Calculated properties

According to r2SCAN + SOC, VFePt (space group Cmcm) has an orbital moments (spins along b, V) of -0.005 μB, an orbital moments (spins along b, Pt) of 0.031 μB and an orbital moments (spins along a, V) of 0.001 μB.

At the r2SCAN + SOC level, cubic TiVRuAl (space group #216) shows an orbital moments (spins along a, Ti) of -0.007 μB, an orbital moments (spins along a, V) of -0.020 μB and an orbital moments (spins along a, Ru) of 0.017 μB.

At the r2SCAN + SOC level, cubic Bi$_{2}$MnSe$_{4}$ (space group #227) shows an orbital moments (spins along a, Mn) of 0.010 μB.

According to r2SCAN + SOC, tetragonal Mn$_{2}$CoAu (space group #123) has an orbital moments (spins along a, Co) of 0.049 μB.